DFT results

Crystal & Symmetry & Case & Theory & Remark & Result \\
\hline
scheelite-type sodium pertechnetate & - & conduction electrons & HSE06 + SOC & - & Seebeck coefficient at 900 K (doping 1e+18 per cm³) -759 μV/K; Seebeck coefficient at 900 K (doping 1e+19 per cm³) -561 μV/K; Seebeck coefficient at 900 K (doping 1e+20 per cm³) -363 μV/K; Seebeck coefficient at 900 K (doping 1e+21 per cm³) -175 μV/K \\
Cs2PuI5Cl & I4mm & - & r2SCAN+rVV10 & - & effective density of valence states at 300 K 6.4e+19 per cm³; distance to the next valence band of its spin 0.03 eV; distance to the valence top of the other spin 0.14 eV \\
La2Cu5Ga3 & Ibam & - & r2SCAN meta-GGA & - & interband ε2 (3 eV) 8.4; interband ε2 (5 eV) 7.8 \\
BaTm2NiO5 & Immm & - & r2SCAN+U & - & shear modulus 82.4 GPa; Young's modulus 210 GPa; Poisson ratio 0.27; density 8.58 g/cm³; hydrostatic bulk modulus 153 GPa; universal anisotropy index 0.64 \\
bilayer calcium ruthenate & Cmc2_1 & - & r2SCAN meta-GGA & - & mean phonon frequency (Ca) 212 cm-1; mean phonon frequency (Ru) 245 cm-1; mean phonon frequency (O) 390 cm-1 \\
Nd3Ga & Pm-3m & - & r2SCAN meta-GGA & - & phonon energy below which half of the resistivity at 77 K lies 6.4 meV \\
MgCdO2 & Cm & interstitial Mg, in the growth that favours it most & r2SCAN with HSE06 band edges & further charges may be stable & formation energy with Fermi level in mid gap 0.70 eV \\
C11H14N2O4S & P2_1 & - & r2SCAN+rVV10 & - & energy above hull 217 meV/atom; cohesive energy 4.71 eV/atom; density 1.50 g/cm³ \\
Zr4C3N(100) surface & Pm-3m & terminated by Zr2C2 over Zr2CN and, on the other side, terminated by Zr2CN over Zr2C2 & r2SCAN meta-GGA & - & mean surface energy 1.64 J/m²; mean tensile surface stress averaged over directions 2.8 N/m \\
Sc5ZrAl2 & Pbam & - & r2SCAN meta-GGA & - & nearest neighbours (Sc–Al) 3.08 Å; nearest neighbours (Sc–Zr) 3.08 Å; nearest neighbours (Sc–Sc) 3.11 Å \\
Mg5SeS4 & R3m & temperature: 300, grain: 20 & r2SCAN meta-GGA & - & lattice thermal conductivity along c at 300 K by the Boltzmann equation in r2SCAN 9.96 W/(m K) \\
silicon & - & interstitial F diffusion, diamond-cubic, q=+1 & CCSD(T) embedded in RPA+ & At the lowest form or the saddle a carrier is only weakly bound, and spreads over much of the supercell; HSE06's gap at that k-point is only 0.46 eV in one structure, and the RPA is unsure at small gaps; The program warned of gap_may_close; The region's orbitals weren't clearly set apart from the rest in both structures, so the two regions may not be alike; not checked against measurements & migration barrier (in all three dimensions) 1.76 eV \\
SrReO4(010) surface & Cmcm & - & r2SCAN meta-GGA & - & adsorption energy of whole H2 in r2SCAN -0.08 eV \\
Cu2ZrTeSe2 & C2/m & - & r2SCAN meta-GGA & - & field gradient Vzz (Zr) -5.65 ×10²¹ V/m²; field gradient's asymmetry (Zr) 0.05; quadrupole coupling size (Zr) 24.0 MHz; highest NQR line (Zr) 7.21 MHz; field gradient Vzz (Te) 15.9 ×10²¹ V/m²; field gradient's asymmetry (Te) 0.52 \\
MgZn5Te6 & P3m1 & -1.6% biaxial strain in the (10-10) plane & r2SCAN meta-GGA & - & lowest optical phonon at the zone centre (negative if imaginary) 23.04 cm⁻¹; mean electronic relative permittivity 7.258; long-wavelength refractive index (mean over directions) 2.694 \\
K4Au6S5 & P-62c & - & r2SCAN+rVV10 & - & density 6.42 g/cm³; energy above competing phases -13 meV/atom; cohesive energy 3.50 eV/atom \\
Hg3STe2 & C2 & ordered C2 structure with 48% unlike-atom pairs & MS0 & - & hole mass (harmonic mean over directions) 0.647 m_e \\
Ba2NiPtRu2Ge4 & P-4m2 & (001) plane strained biaxially by +1.5% & r2SCAN meta-GGA & - & lattice constant a 4.193 Å; lattice constant c 12.20 Å; density 7.909 g/cm³; mean distance to the nearest neighbour 2.640 Å; shortest distance from Pt to its first shell of neighbours 2.461 Å; longest distance from Pt to its first shell of neighbours 2.461 Å \\
Cs2AgPdF6 & Fm-3m & - & r2SCAN meta-GGA & - & reflectance (450 nm) 26 %; reflectance (550 nm) 21 %; reflectance (633 nm) 6 %; reflectance (650 nm) 5 % \\
zinc-blende ZnS & F-43m & vacancy of S next to a vacancy of S & HSE06 hybrid DFT & - & binding energy (positive if they attract) (Fermi level at the valence band's top) -1.68 eV; binding energy (positive if they attract) (Fermi level at mid-gap) 0.35 eV; binding energy (positive if they attract) (Fermi level at the conduction band's bottom) 0.33 eV; binding energy (positive if they attract) (between neutral defects) 0.35 eV \\
CsAg3Se2 & C2/m & - & r2SCAN + SOC & The undoped crystal's own electrons and holes change the coefficient by 10 μV/K or more up to 10¹⁸ per cm³ at 600 K and up to 10¹⁹ at 900 K, and the second set's often at heavier doping and lower temperature too. Those values, of which some even have their sign reversed, hang on the gap, and on giving electrons and holes the same relaxation time. r2SCAN usually makes a gap too narrow. HSE06 gives these bands a gap of 0.94 eV & undoped Seebeck coefficient (best conducting, 300 K) 9 μV/K; undoped Seebeck coefficient (best conducting, 600 K) 21 μV/K; undoped Seebeck coefficient (best conducting, 900 K) 30 μV/K; undoped Seebeck coefficient (second, 300 K) -738 μV/K; undoped Seebeck coefficient (second, 600 K) -441 μV/K; undoped Seebeck coefficient (second, 900 K) -341 μV/K \\
LaGa4Al & Cmcm & - & r2SCAN meta-GGA & - & bulk modulus 67 GPa \\
Cr2Ni5Rh5 & C2/m & - & r2SCAN meta-GGA & - & field gradient Vzz (Cr) -1.60 ×10²¹ V/m²; field gradient's asymmetry (Cr) 0.17; quadrupole coupling size (Cr) 5.79 MHz; highest NQR line (Cr) 2.91 MHz \\
Y4ZnGa3 & Imm2 & - & r2SCAN meta-GGA & - & magnetic moment 0.12 μB/atom \\